First-principles data

Crystal; Space group; Case; Functional; Remark; Result
LiSn4Se5; I4/m, #87; -; Eliashberg theory (on r2SCAN's linear response, with PBEsol's spin-orbit correction); -; "Sommerfeld coefficient γ in r2SCAN, with any correction for spin-orbit coupling 13.97 mJ/(mol K²); superconducting temperature by anisotropic Eliashberg theory in r2SCAN, with any correction for spin-orbit coupling 5.4 K; electron-phonon coupling λ 0.93; superconducting temperature by isotropic Eliashberg theory in r2SCAN, with any correction for spin-orbit coupling 5.3 K; spread of the superconducting gap over the Fermi surface in r2SCAN, with any correction for spin-orbit coupling 26 %; London penetration depth without defects in r2SCAN, with any correction for spin-orbit coupling 83 nm"
Nb2RuB2; P4/mnc; -; r²SCAN; -; "electrons per atom (filled shells, Nb 4d) 4.0; band centre from the Fermi level (filled shells, Nb 4d) -3.48 eV; electrons per atom (filled shells, Ru 4d) 7.1; band centre from the Fermi level (filled shells, Ru 4d) -3.39 eV; electrons per atom (filled shells, B 2p) 2.5; band centre from the Fermi level (filled shells, B 2p) -4.09 eV"
rock-salt MgSe; Fm-3m; -; r2SCAN+rVV10; -; magnetic moment 0.0 μB/atom
YNbO4; P2/c; at 600 K; r²SCAN; -; "lattice thermal conductivity 3.6 W/(m K); isotopically pure lattice thermal conductivity 3.6 W/(m K); lattice thermal conductivity in 100 nm grains 3.1 W/(m K); lattice thermal diffusivity 1.1 mm²/s; isochoric heat capacity 3.13 MJ/(m³ K); heat capacity weighted anharmonic linewidth percent of frequency 4.3"
InGa7O12; P-1, #2; Mg_Ga defect, site 2i at 0.28 0.04 0.04; r2SCAN with HSE06 band edges; further charges may be stable; "zero phonon line (electron capture at charge 0) 2.60 eV; relaxation energy (electron capture at charge 0) 1.11 eV; mean phonon energy (electron capture at charge 0) 59 meV; lower bound on the Huang Rhys factor (electron capture at charge 0) 18.9; classical barrier to nonradiative capture (electron capture at charge 0) 0.50 eV; emission peak if radiative (electron capture at charge 0) 1.49 eV"
Pr3WO6(BO3); P63, #173; -; r²SCAN; -; highest polar longitudinal frequency 1342 cm-1
LiHg2GaS4; I-42m; -; r2SCAN+rVV10; -; magnetic moment 0.0 μB/atom
Ir2ZrAl; P4/mmm, #123; -; r²SCAN; -; bulk modulus 227 GPa